DFT results

1. rubidium gadolinium fluoride (Rb3GdF6) [I4/m, No. 87]: r2SCAN (remark: the magnetic order is undecided) total spin moment 7.0 μB per formula unit
2. SrZn(CN2)2 [I4_1/acd, No. 142]: r2SCANh total spin moment 0.00 μB per formula unit
3. TbCo2Si2 [I4/mmm]: PBEsol (remark: other calculations of this phase find no net moment) total spin moment 6.16 μB per formula unit
4. calcium silver mercury nitride (Ca3AgHgN3) [I4mm, No. 107]: r2SCAN+rVV10 total spin moment 0.00 μB per formula unit